Computed values

Within r2SCAN+rVV10 with HSE06 band edges, Cu₂ZnSnSe₄ (001) covered by InP (100), coincidence cell 2 is found to have a valence band offset (film relative to the substrate) of -0.360 eV and a conduction band offset (film relative to the substrate) of 0.259 eV.
Within r2SCAN+rVV10 with HSE06 band edges, Ca₄Sb₂O (001) covered by Li₃Sb (100) is found to have a valence band offset (film relative to the substrate) of 1.62 eV and a conduction band offset (film relative to the substrate) of 1.28 eV.
Pa-3 SrN2O6(110) on P21/m ZrSe3(001) was studied in r2SCAN+rVV10 with HSE06 band edges, where its valence band offset (film relative to the substrate) equals -2.94 eV and its conduction band offset (film relative to the substrate) equals 1.90 eV.
Ge (110) covered by LiZnP (110) was studied in r2SCAN+rVV10 with HSE06 band edges, where its valence band offset (film relative to the substrate) equals -0.793 eV and its conduction band offset (film relative to the substrate) equals 0.388 eV.